DFT results

compound	space group	theory	result
NbAl6	C2/m	HSE06	unit cell volume 231.6 Å³; number of atoms in the cell 14
AgBiSTe	R3m	PET-OMat-S (machine-learned potential)	conventional cell volume (hexagonal axes, Z = 3) 312.8 Å³
LaAu2ZnGa2	P-3m1	r2SCAN+D3(BJ)-ATM	conventional cell volume 118.7 Å³; number of formula units Z 1
Ni2Ir2S5	Cm	r2SCAN+rVV10	conventional cell volume (144 atoms) 2317 Å³